Li4MnO4 in P-1 | r2SCAN+U | magnetic moment: 3.00 μB per formula unit
2H delafossite YCuO2 | r2SCAN+rVV10 | magnetic moment: 0.00 μB per formula unit
Ti2SnRu3O12 in I41md, tetragonal | r2SCAN+U | magnetic moment: 0.00 μB per formula unit
MgPdBi in F-43m | r2SCAN meta-GGA | magnetic moment: 0.00 μB per formula unit